Computed values

formula; space group; method; result
As1 Ca2; Fm-3m, no. 225; r2SCAN+rVV10; "bare conduction-electron plasma energy E_p 3.44 eV; position of the lowest plasmon resonance 1.16 eV; interband threshold energy E_ib 1.34 eV; width of the transparency window above the plasmon 0.18 eV; solar absorptivity of the opaque material 69 %; visible light transmittance of a 10 nm film 70 %"
CoNiPd; I4mm; DFT-r2SCAN; "bare conduction-electron plasma energy E_p 6.51 eV; smallest principal Drude plasma energy ħω_p 5.70 eV; plasmonic figure of merit −ε′/ε″ at 633 nm 0.78; solar absorptivity of the opaque material 27 %; visible light transmittance of a 10 nm film 21 %; width of the hyperbolic region 0.00 eV"
Mn2Ni3Zn; P4/mmm; DFT-r2SCAN; "bare conduction-electron plasma energy E_p 5.94 eV; position of the lowest plasmon resonance 14.30 eV; plasmonic figure of merit −ε′/ε″ at 633 nm 0.17; solar absorptivity of the opaque material 40 %; visible light transmittance of a 10 nm film 33 %; width of the hyperbolic region 0.00 eV"
Al1 Ni6 Ta1; P63/mmc, no. 194; DFT-r2SCAN; "bare conduction-electron plasma energy E_p 2.09 eV; smallest principal Drude plasma energy ħω_p 2.03 eV; position of the lowest plasmon resonance 16.65 eV; solar absorptivity of the opaque material 39 %; visible light transmittance of a 10 nm film 13 %; width of the hyperbolic region 0.00 eV"
As1 Li2; P-62c, no. 190; DFT-r2SCAN; "bare conduction-electron plasma energy E_p 3.08 eV; smallest principal Drude plasma energy ħω_p 0.43 eV; position of the lowest plasmon resonance 15.01 eV; interband threshold energy E_ib 0.73 eV; solar absorptivity of the opaque material 68 %"
B1 C1 Co2 Sc1; Cmcm, no. 63; DFT-r2SCAN; "bare conduction-electron plasma energy E_p 3.38 eV; smallest principal Drude plasma energy ħω_p 3.05 eV; position of the lowest plasmon resonance 10.15 eV; solar absorptivity of the opaque material 44 %; visible light transmittance of a 10 nm film 22 %; width of the hyperbolic region 0.00 eV"
Nb5 Sb1 Si2; I4/mcm, no. 140; DFT-r2SCAN; "bare conduction-electron plasma energy E_p 4.12 eV; smallest principal Drude plasma energy ħω_p 3.98 eV; position of the lowest plasmon resonance 19.75 eV; solar absorptivity of the opaque material 42 %; visible light transmittance of a 10 nm film 26 %; width of the hyperbolic region 0.00 eV"
ThBiSb; P4/nmm; r2SCAN+rVV10; "bare conduction-electron plasma energy E_p 4.77 eV; smallest principal Drude plasma energy ħω_p 3.20 eV; position of the lowest plasmon resonance 15.02 eV; solar absorptivity of the opaque material 46 %; visible light transmittance of a 10 nm film 21 %; width of the hyperbolic region 0.00 eV"
TaNbCo4; F-43m; DFT-r2SCAN; "bare conduction-electron plasma energy E_p 3.04 eV; position of the lowest plasmon resonance 9.18 eV; plasmonic figure of merit −ε′/ε″ at 633 nm 0.08; solar absorptivity of the opaque material 35 %; visible light transmittance of a 10 nm film 18 %; average imaginary part of the interband relative permittivity (800–2500 nm) 72"
In3GaSn; P21/m; DFT-r2SCAN; "bare conduction-electron plasma energy E_p 7.07 eV; smallest principal Drude plasma energy ħω_p 5.70 eV; position of the lowest plasmon resonance 11.88 eV; plasmonic figure of merit −ε′/ε″ at 633 nm 1.7; solar absorptivity of the opaque material 14 %; visible light transmittance of a 10 nm film 11 %"
Al12 La1 Pd6; R-3m, no. 166; DFT-r2SCAN; "bare conduction-electron plasma energy E_p 2.88 eV; smallest principal Drude plasma energy ħω_p 2.81 eV; position of the lowest plasmon resonance 16.08 eV; solar absorptivity of the opaque material 40 %; visible light transmittance of a 10 nm film 16 %; width of the hyperbolic region 0.00 eV"
Pd1 Sc3 Te2 Zr3; P-62m, no. 189; DFT-r2SCAN; "bare conduction-electron plasma energy E_p 3.04 eV; smallest principal Drude plasma energy ħω_p 1.93 eV; position of the lowest plasmon resonance 16.17 eV; plasmonic figure of merit −ε′/ε″ at 633 nm 0.02; solar absorptivity of the opaque material 45 %; visible light transmittance of a 10 nm film 31 %"
Fe1 Zn2; Cmcm, no. 63; DFT-r2SCAN; "bare conduction-electron plasma energy E_p 6.27 eV; smallest principal Drude plasma energy ħω_p 5.68 eV; position of the lowest plasmon resonance 14.02 eV; plasmonic figure of merit −ε′/ε″ at 633 nm 0.22; solar absorptivity of the opaque material 36 %; visible light transmittance of a 10 nm film 25 %"
Mg3 Pt1; P63/mmc, no. 194; DFT-r2SCAN; "bare conduction-electron plasma energy E_p 5.98 eV; smallest principal Drude plasma energy ħω_p 5.80 eV; position of the lowest plasmon resonance 12.90 eV; plasmonic figure of merit −ε′/ε″ at 633 nm 0.51; solar absorptivity of the opaque material 30 %; visible light transmittance of a 10 nm film 32 %"
Cu1 Lu1 Sn1; P63mc, no. 186; DFT-r2SCAN; "bare conduction-electron plasma energy E_p 2.35 eV; smallest principal Drude plasma energy ħω_p 1.58 eV; position of the lowest plasmon resonance 14.11 eV; solar absorptivity of the opaque material 50 %; visible light transmittance of a 10 nm film 14 %; width of the hyperbolic region 0.08 eV"
Ba1 Ga2 In2; I4/mmm, no. 139; DFT-r2SCAN; "bare conduction-electron plasma energy E_p 4.08 eV; smallest principal Drude plasma energy ħω_p 2.84 eV; position of the lowest plasmon resonance 11.33 eV; solar absorptivity of the opaque material 38 %; visible light transmittance of a 10 nm film 15 %; width of the hyperbolic region 0.00 eV"
Ge1 In1 Pt2 Sr1; P21/m, no. 11; DFT-r2SCAN; "bare conduction-electron plasma energy E_p 4.54 eV; smallest principal Drude plasma energy ħω_p 4.01 eV; position of the lowest plasmon resonance 12.80 eV; plasmonic figure of merit −ε′/ε″ at 633 nm 0.46; solar absorptivity of the opaque material 37 %; visible light transmittance of a 10 nm film 32 %"
Al1 Ir1 Rh2; I4/mmm, no. 139; DFT-r2SCAN; "bare conduction-electron plasma energy E_p 3.44 eV; position of the lowest plasmon resonance 22.59 eV; plasmonic figure of merit −ε′/ε″ at 633 nm 0.04; solar absorptivity of the opaque material 36 %; visible light transmittance of a 10 nm film 12 %; width of the hyperbolic region 0.00 eV"
La5 Se4 Zn1; I4/m, no. 87; r2SCAN+rVV10; "bare conduction-electron plasma energy E_p 2.19 eV; smallest principal Drude plasma energy ħω_p 2.05 eV; position of the lowest plasmon resonance 11.54 eV; plasmonic figure of merit −ε′/ε″ at 633 nm 0.36; solar absorptivity of the opaque material 53 %; visible light transmittance of a 10 nm film 63 %"
YbPdCu4; F-43m; DFT-r2SCAN; "bare conduction-electron plasma energy E_p 4.05 eV; position of the lowest plasmon resonance 9.40 eV; plasmonic figure of merit −ε′/ε″ at 633 nm 0.47; solar absorptivity of the opaque material 34 %; visible light transmittance of a 10 nm film 30 %; average imaginary part of the interband relative permittivity (800–2500 nm) 54"
Ag1 Ca4 Pd1; P4/mcc, no. 124; DFT-r2SCAN; "bare conduction-electron plasma energy E_p 3.88 eV; smallest principal Drude plasma energy ħω_p 3.52 eV; position of the lowest plasmon resonance 3.80 eV; width of the transparency window above the plasmon 0.00 eV; plasmonic figure of merit −ε′/ε″ at 633 nm 1.9; solar absorptivity of the opaque material 27 %"
Sc3Al; Immm; DFT-r2SCAN; "bare conduction-electron plasma energy E_p 3.21 eV; smallest principal Drude plasma energy ħω_p 3.01 eV; position of the lowest plasmon resonance 13.54 eV; solar absorptivity of the opaque material 45 %; visible light transmittance of a 10 nm film 23 %; width of the hyperbolic region 0.00 eV"
Fe1 Hf1 Ir1; Imma, no. 74; DFT-r2SCAN; "bare conduction-electron plasma energy E_p 3.84 eV; smallest principal Drude plasma energy ħω_p 3.22 eV; position of the lowest plasmon resonance 16.52 eV; solar absorptivity of the opaque material 42 %; visible light transmittance of a 10 nm film 17 %; width of the hyperbolic region 0.00 eV"
Al2 C3 N3 Ti8; P-3m1, no. 164; DFT-r2SCAN; "bare conduction-electron plasma energy E_p 2.23 eV; smallest principal Drude plasma energy ħω_p 1.75 eV; position of the lowest plasmon resonance 13.12 eV; plasmonic figure of merit −ε′/ε″ at 633 nm 0.10; solar absorptivity of the opaque material 44 %; visible light transmittance of a 10 nm film 23 %"